First-principles data

Compound	Symmetry	Theory	Result	experiment
NaYSe2	R-3m	GGA-PBEsol	wavenumber of the lowest-lying optical phonon at the Brillouin zone centre (negative if imaginary) 123.1 cm-1; mean linear expansion coefficient α at 300 K 18.26 ppm/°C; linear thermal expansion coefficient perpendicular to the c axis at 300 K 13.62 ppm/°C; c-axis coefficient of thermal expansion (CTE) at 300 K 27.53 ppm/°C; Grüneisen parameter at 300 K 1.390; molar heat capacity at constant pressure and 300 K 98.16 J/(mol K)	-
orthorhombic Hf$_{2}$TiC$_{3}$	Immm	GGA-PBEsol	wavenumber of the lowest-lying optical phonon at the Brillouin zone centre (negative if imaginary) 161.3 cm-1; mean linear expansion coefficient α at 300 K 5.659 ppm/°C; Grüneisen parameter at 300 K 1.617; molar heat capacity at constant pressure and 300 K 112.02 J/(mol K); third-law entropy at 298.15 K 106.86 J/(mol K)	-
alpha-Zr	P63/mmc	GGA-PBE	wavenumber of the lowest-lying optical phonon at the Brillouin zone centre (negative if imaginary) 76.23 cm-1; mean linear expansion coefficient α at 300 K 6.487 ppm/°C; Grüneisen parameter at 300 K 1.030; molar heat capacity at constant pressure and 300 K 25.09 J/(mol K); third-law entropy at 298.15 K 41.06 J/(mol K)	linear thermal expansion coefficient 5.8 10⁻⁶/K (alpha, hcp, 293 to 373 K), Grüneisen parameter 1.09, heat capacity 25.2 J/(mol K) (hexagonal, 298 K), standard entropy 38.869 J/(mol K) (α, hcp, 298.15 K)
hexagonal AgAl	P-6m2	GGA-PBEsol	wavenumber of the lowest-lying optical phonon at the Brillouin zone centre (negative if imaginary) 136.6 cm-1; mean linear expansion coefficient α at 300 K 18.11 ppm/°C; linear thermal expansion coefficient perpendicular to the c axis at 300 K 21.34 ppm/°C; c-axis coefficient of thermal expansion (CTE) at 300 K 11.66 ppm/°C; Grüneisen parameter at 300 K 2.352; molar heat capacity at constant pressure and 300 K 49.32 J/(mol K)	-
cubic TiCuIrAl	F-43m	GGA-PBEsol	wavenumber of the lowest-lying optical phonon at the Brillouin zone centre (negative if imaginary) 110.2 cm-1; mean linear expansion coefficient α at 300 K 10.12 ppm/°C; Grüneisen parameter at 300 K 2.094; molar heat capacity at constant pressure and 300 K 95.60 J/(mol K); third-law entropy at 298.15 K 129.00 J/(mol K)	-
cubic ZrCoAs	F-43m	PET-OMAD-S (machine-learned potential)	wavenumber of the lowest-lying optical phonon at the Brillouin zone centre (negative if imaginary) 211.9 cm-1; mean linear expansion coefficient α at 300 K 6.673 ppm/°C; Grüneisen parameter at 300 K 1.271; molar heat capacity at constant pressure and 300 K 69.69 J/(mol K); third-law entropy at 298.15 K 85.23 J/(mol K)	-
cubic HfAu$_{2}$Al	Fm-3m	GGA-PBEsol	wavenumber of the lowest-lying optical phonon at the Brillouin zone centre (negative if imaginary) 83.41 cm-1; mean linear expansion coefficient α at 300 K 11.39 ppm/°C; Grüneisen parameter at 300 K 2.360; molar heat capacity at constant pressure and 300 K 99.68 J/(mol K); third-law entropy at 298.15 K 188.76 J/(mol K)	-
wurtzite CuI	P6$_{3}$mc	PET-OMAD-S (machine-learned potential)	wavenumber of the lowest-lying optical phonon at the Brillouin zone centre (negative if imaginary) 39.07 cm-1; mean linear expansion coefficient α at 300 K 13.16 ppm/°C; linear thermal expansion coefficient perpendicular to the c axis at 300 K 16.30 ppm/°C; c-axis coefficient of thermal expansion (CTE) at 300 K 6.885 ppm/°C; Grüneisen parameter at 300 K 1.253; molar heat capacity at constant pressure and 300 K 49.30 J/(mol K)	CuI (F-43m): linear thermal expansion coefficient 19.2 10⁻⁶/K; CuI (zincblende, F-43m): heat capacity 54 J/(mol K)
hexagonal AuGaO$_{2}$	P6$_{3}$/mmc	GGA-PBEsol	wavenumber of the lowest-lying optical phonon at the Brillouin zone centre (negative if imaginary) 50.35 cm-1; mean linear expansion coefficient α at 300 K 7.841 ppm/°C; linear thermal expansion coefficient perpendicular to the c axis at 300 K 9.304 ppm/°C; c-axis coefficient of thermal expansion (CTE) at 300 K 4.916 ppm/°C; Grüneisen parameter at 300 K 1.430; molar heat capacity at constant pressure and 300 K 80.88 J/(mol K)	-
θ-Al2Cu	I4/mcm	GGA-PBEsol	wavenumber of the lowest-lying optical phonon at the Brillouin zone centre (negative if imaginary) 145.7 cm-1; mean linear expansion coefficient α at 300 K 14.80 ppm/°C; linear thermal expansion coefficient perpendicular to the c axis at 300 K 12.16 ppm/°C; c-axis coefficient of thermal expansion (CTE) at 300 K 20.07 ppm/°C; Grüneisen parameter at 300 K 1.823; molar heat capacity at constant pressure and 300 K 70.92 J/(mol K)	linear thermal expansion coefficient 16.1 10⁻⁶/K, heat capacity 73.56 J/(mol K) (290 to 373 K, mean over 17-100 C)
cubic Ca$_{3}$NSb	Pm-3m	GGA-PBEsol	wavenumber of the lowest-lying optical phonon at the Brillouin zone centre (negative if imaginary) 112.9 cm-1; mean linear expansion coefficient α at 300 K 12.58 ppm/°C; Grüneisen parameter at 300 K 1.391; molar heat capacity at constant pressure and 300 K 115.15 J/(mol K); third-law entropy at 298.15 K 151.15 J/(mol K)	-
trigonal Al$_{3}$P$_{2}$N	P3m1	PET-OMAD-S (machine-learned potential)	wavenumber of the lowest-lying optical phonon at the Brillouin zone centre (negative if imaginary) 85.90 cm-1; mean linear expansion coefficient α at 300 K 6.474 ppm/°C; linear thermal expansion coefficient perpendicular to the c axis at 300 K 11.97 ppm/°C; c-axis coefficient of thermal expansion (CTE) at 300 K -4.529 ppm/°C; Grüneisen parameter at 300 K 0.968; molar heat capacity at constant pressure and 300 K 119.70 J/(mol K)	-